Ge2As2Te5(0001) (P-3m1) covered by Co2FeGa(111) (Fm-3m) by r2SCAN+rVV10 with HSE06 band edges (remark: this method failed a lab check: a barrier's change between two metals on one substrate) -> electron barrier -0.114 eV, hole barrier 0.566 eV
ReTc2N (#187) by r2SCAN -> states at the Fermi level 0.44 per eV per atom
Ti3MnFe4 (#123) by r2SCAN -> plasma frequency 3.85 eV, rms Fermi velocity 3.59 ×10⁵ m/s, resistivity times mean free path 14.1 ×10⁻¹⁶ Ω m², lowest plasma frequency 3.10 eV, highest plasma frequency 4.18 eV, resistivity times mean free path along best axis 12.4 ×10⁻¹⁶ Ω m²
Rb3BiSe3 (P213), (210) surface, ending in Bi over Rb, from the bulk band edges by HSE06 -> surface ionization energy 4.56 eV
Cs2Pb2(CO3)3 (#199) by r2SCAN -> energy above hull 0.0 meV/atom, cohesive energy 5.12 eV/atom, density 5.47 g/cm³, formation energy with spin-orbit coupling -1.610 eV/atom
SrCaS6 (#81) by HSE06 -> hole mass (harmonic mean over directions) 1.257 m_e, energy of mixing from SrS3 and CaS3 in the P-421m structure 1.759 meV/atom
C18H5 (#10) by evGW0 from r2SCAN -> least direct gap by evGW0 1.39 eV
In3SnO6(011) (#73) by r2SCAN -> surface energy 0.70 J/m2